First-principles data

| crystal | space group | functional | result |
|---|---|---|---|
| La3Ga | No. 139 | PET-OMAD-S (machine-learned potential) | conventional cell volume (8 atoms) 225.3 Å³ |
| InGaSeTe | No. 187 | DFT (LDA) | unit-cell volume 229.3 Å³; number of formula units Z 2 |
| NiPt3Al8 | No. 221 | EAM (force field) | unit cell volume (12 atoms) 201.0 Å³ |
| In6Se7 | No. 11 | r2SCAN+rVV10 | volume of the conventional unit cell (26 atoms) 669.2 Å³ |
| TaW2 | I4/mmm | r2SCAN+rVV10 | unit cell volume 97.94 Å³; number of atoms in the cell 6; volume per atom 16.32 Å³ |
| HfNi6Sb | No. 123 | DFT (LDA) | unit cell volume (Z = 1) 96.68 Å³ |
| Ta3VO10 | No. 6 | DFT-PBEsol | unit cell volume (14 atoms) 186.6 Å³ |
| Al2Ru | No. 225 | DFT-PBEsol | volume of the unit cell 196.4 Å³; number of atoms in the cell 12; volume per atom 16.37 Å³ |
| Cs2AuBr | No. 160 | WC | volume of the unit cell (hexagonal axes) 550.9 Å³; number of atoms in the cell 12 |
| CsSnI2Br perovskite | No. 123 | DFT (r2SCAN) | unit cell volume 227.4 Å³; number of formula units Z 1 |
| K2SCl4 | I4/mmm | WC | volume of the conventional unit cell 400.7 Å³; number of atoms in the cell 14 |
| YTaSb | No. 129 | hybrid DFT (HSE06) | cell volume V (Z = 2) 137.8 Å³ |
| Sb2Se3 | Pnma | PBE+D3(BJ) | unit-cell volume 527.3 Å³; number of atoms in the cell 20 |
| NaYMnWO6 | No. 4 | r2SCAN+U | cell volume (20 atoms) 237.8 Å³ |
| Ba8AuZn2 | C2/m | DFT (r2SCAN) | conventional cell volume (22 atoms) 1128 Å³; volume per atom 51.29 Å³ |
| Cu2FeAlO4 | No. 164 | DFT (r2SCAN) | cell volume 84.55 Å³; number of formula units Z 1; volume per atom 10.57 Å³ |
| La2YNi2 | No. 65 | DFT (r2SCAN) | cell volume V (Z = 2) 250.0 Å³ |
| Ga2Al4O8(O2) | Pnnm | DFT (r2SCAN) | unit cell volume 384.3 Å³; number of atoms in the cell 32 |
| KSnP | No. 156 | DFT (r2SCAN) | volume of the unit cell (3 atoms) 89.49 Å³ |
| Si3CGe2 | No. 156 | DFT-PBEsol | cell volume (Z = 1) 103.8 Å³ |
| Ru2GaBi | No. 4 | DFT (r2SCAN) | cell volume V 134.3 Å³; number of atoms in the cell 8 |
| FrScS2 | P63/mmc | SG4 | unit cell volume (8 atoms) 203.6 Å³ |
| Ba5In2Ga | Pbam | DFT (r2SCAN) | cell volume (Z = 2) 669.3 Å³ |
| Sc2MoO6 | No. 136 | PBE0 | cell volume V 208.6 Å³; number of atoms in the cell 18; volume per atom 11.59 Å³ |
| Co3Pt3Cu | Cm | MACE-MPA-0 (machine-learned potential) | unit cell volume 187.7 Å³; number of formula units Z 2; volume per atom 13.40 Å³ |
| CaBeGe | No. 187 | r2SCAN+rVV10 | cell volume (Z = 1) 57.93 Å³; volume per atom 19.31 Å³ |
| SrBi2O6 | No. 162 | r2SCAN+D4 | unit cell volume 142.6 Å³; number of formula units Z 1; volume per atom 15.84 Å³ |
| Nb2Pd2LiAg | No. 38 | DFT (LDA) | volume of the unit cell (Z = 2) 184.1 Å³ |
| WMo3N4 | No. 44 | DFT (LDA) | cell volume (16 atoms) 157.4 Å³ |
| CaBe2Sb2 | No. 164 | r2SCAN+rVV10 | unit cell volume (5 atoms) 109.7 Å³ |
| MnRhNiGe | No. 216 | DFT-PBE | conventional cell volume (16 atoms) 212.7 Å³ |
| TiW3MoC5 | No. 160 | DFT (r2SCAN) | unit cell volume (hexagonal axes) 306.9 Å³; number of formula units Z 3 |